Computed values

[r2SCAN] GaAl3P3As in Pm, #6: unit cell volume = 168.1 Å³, number of formula units Z = 1
[OFR2] CaZrSb in P4/nmm: cell volume V (6 atoms) = 156.6 Å³, volume per atom = 26.10 Å³
[vdW-DF-C09] ZnSn5O6 in P4mm, #99: unit cell volume = 203.7 Å³, number of formula units Z = 1
[r²SCAN+rVV10] Ag4WTe4 in P-1: cell volume = 1745 Å³, number of formula units Z = 8